[r2SCAN+U] triclinic Gd3CuO6 (gadolinium copper oxide) (#2): frequency ω of the phonon with the highest infrared intensity = 319 cm^-1, maximum IR mode intensity = 1399 km/mol per formula unit, total IR intensity per unit volume = 54.81 km/mol per Å³, ratio of strongest-line to total infrared intensity (I_max/I_tot) = 19 %, highest Γ-point phonon frequency without LO–TO splitting = 639 cm^-1